Simulation summary

r2SCAN meta-GGA gives In2TeO (R-3m) a conventional cell volume (hexagonal axes, 12 atoms) of 256.1 Å³.